First-principles data

According to HSE06 hybrid DFT, Rb3CaPb2Br9 (space group P-3m1) has a calculated direct band gap of 3.62 eV, a calculated E$_{g}$^SOC of 2.68 eV and a calculated direct gap E$_{g}$,dir with spin-orbit coupling included of 2.68 eV.
At the r2SCAN meta-GGA level, Hf$_{9}$Ni$_{11}$ (space group I4/m, #87) shows a total DOS at the Fermi energy calculated with SOC of 0.48 per eV per atom and a spin-orbit-corrected cohesive energy E$_{coh}$ of 5.65 eV atom⁻¹.